Computed values

[r²SCAN] VTiLa2S6 (space group P21/c): pressure derivative of the band gap = -13.7 meV/GPa, calculated volumetric deformation potential of the energy gap = 1.12 eV, calculated volume deformation potential of the minimum direct band gap = 0.98 eV, d ln M/d ln V = 0.36, incompressibility K = 82.2 GPa